Compound; Symmetry; System; Functional; Remark; Result
hexagonal Mg6RhSb2; P-62m, no. 189; -; DFT (r2SCAN); -; "11 component of the elastic stiffness tensor in Voigt notation 87.4 GPa; 12 component of the elastic stiffness tensor in Voigt notation 48.2 GPa; 13 component of the elastic stiffness tensor in Voigt notation 33.4 GPa; 33 component of the elastic stiffness tensor in Voigt notation 85.1 GPa; 44 component of the elastic stiffness tensor in Voigt notation 18.3 GPa"
CdAl4As4Se; R3m; As vacancy, site 3a at 0 0 0.05, in the growth that favours it most; r²SCAN with HSE06 band edges; further charges may be stable; formation energy (charge -3, Fermi level at VBM) 9.23 eV